First-principles data

* rhombohedral RuCo3Ni3 in No. 160: BEEF-vdW (remark: another spin order may be lower) total magnetic moment 6.56 μB per formula unit
* monoclinic SrCaRh2O6 in No. 12: HSE06 (remark: another spin order may be lower) total magnetic moment 2.0 μB per formula unit
* tetragonal Ni4Co4Ga3O16 in No. 115: r²SCAN total magnetic moment 0.00 μB per formula unit
* orthorhombic Cs2AgNbSe4 in No. 70: r2SCAN+rVV10 total magnetic moment 0.00 μB per formula unit
* NiSe6Br2 in P-1: r2SCAN+rVV10 total magnetic moment 0.00 μB per formula unit
* Cs2Th2Te5 in Cmce: r2SCAN+rVV10 total magnetic moment 0.00 μB per formula unit
* tetragonal Zn3AlSb3 in No. 115: r2SCAN+rVV10 total magnetic moment 0.00 μB per formula unit
* tetragonal SrNi3O4 in No. 123: PBEsol (remark: another spin order may be lower) total magnetic moment 1.70 μB per formula unit
* HfNiAl in P-62m: r²SCAN total magnetic moment 0.00 μB per formula unit
* monoclinic VPt4S3Se7 in No. 8: rVV10 (remark: another spin order may be lower) total magnetic moment 1.30 μB per formula unit
* Ti6NbPd5 in Immm: r²SCAN total magnetic moment 0.00 μB per formula unit
* rhombohedral Mn2HfTiO6 in No. 146: LAK total magnetic moment 0.00 μB per formula unit